Calculated properties

crystal	symmetry	case	method	remark	result
Br6 Ge1 Sr2	P2$_1$/c	-	r2SCAN+rVV10	-	electron DOS mass m$_{de}$ 1.6 m₀; N$_c$ at room temperature 5e+19 cm^-3; energy separation to the next conduction band 0.02 eV; effective mass of a hole (m*$_h$) 3.0 m₀; m$_h$* (DOS) 2.8 m₀; N$_V$ (300 K) 1.2e+20 cm^-3
N3 O1 Sc4	Cmmm	no spin	DFT (r2SCAN)	-	formation energy per atom -2.51 eV/atom
In1 Se3 Y1	P2$_1$/m	-	DFT (PBEsol)	-	minimum optical phonon frequency ω$_{min}$ at the Γ point (imaginary modes negative) 20.65 cm^-1
Al2 F9 Sc1	P$\bar{3}$m1	p-type transport	r2SCAN+SOC	-	Seebeck coefficient S at T = 600 K and doping concentration 1e+18 cm⁻³ 861 μV K⁻¹; Seebeck coefficient S at T = 600 K and doping concentration 1e+19 cm⁻³ 663 μV K⁻¹; Seebeck coefficient S at T = 600 K and doping concentration 1e+20 cm⁻³ 464 μV K⁻¹; Seebeck coefficient S at T = 600 K and doping concentration 1e+21 cm⁻³ 265 μV K⁻¹
MoPt2-type WPt$_2$	-	at 600 K	DFT (r2SCAN)	-	phonon frequency below which 50% of the heat is carried 101 cm^-1; phonon frequency below which 90% of the heat is carried 139 cm^-1
Ca2 Ni16 Zn1	R3m	-	DFT (r2SCAN)	-	net magnetization 0.46 Bohr magnetons per atom
CuAl$_2$(110)/hexagonal CdSe(10$\bar{1}$0) stack	-	-	r2SCAN+rVV10	-	closest atomic contact across the interface 2.50 angstrom; interface dipole Δ -0.103 eV
Ba1 F4 Zn1	Cmc2$_1$	sulfur incorporated on the fluorine sublattice, site 4a at 0 0.08 0.55	r2SCAN with HSE06 band edges	further charges may be stable	number of unpaired electrons per defect of charge +3 0.00; number of unpaired electrons per defect of charge +1 0.00; number of unpaired electrons per defect of charge 0 1; number of unpaired electrons per defect of charge -1 0.00
C3 Cr2 Ga3 V4	C2/c	-	DFT (r2SCAN)	-	DOS at E$_F$ 0.43 per eV per atom
H8 La1 N4 Rb1	C2/c	-	DFT (r2SCAN)	-	formation energy per atom -0.58 eV/atom
Cr2 Fe1 Se4	C2/m	-	r2SCAN and PBEsol+U	-	static dielectric constant 20.4
ScW3B4	Pmm2	-	DFT (r2SCAN)	-	principal component of the electric field gradient at the scandium site -0.19 ×10²¹ V/m²; η$_Q$(Sc) 0.34; size of the Sc NMR quadrupolar coupling C$_Q$ 0.991 MHz; highest zero-field quadrupole resonance frequency of the Sc nuclei 0.210 MHz
Ag8 Te6 Zr1	R$\bar{3}$	-	hybrid DFT (HSE06)	-	theoretical direct band gap 0.48 eV; theoretical electronic band gap E$_g$ with SOC included 0.22 eV
O9 Sr3 W2	C2/c	oxygen self-interstitial, in the growth that favours it most	r2SCAN with HSE06 band edges	-	defect formation energy ΔH$_D$,q (q = -2, E$_F$ = E$_V$) 6.76 eV
B4 Zr5	Pnma	-	DFT (r2SCAN)	-	formation energy per atom -0.55 eV/atom
Ti2N2S	Cmc21	+2% uniaxial strain along [001]	DFT (r2SCAN)	-	volume 18.2 A^3/atom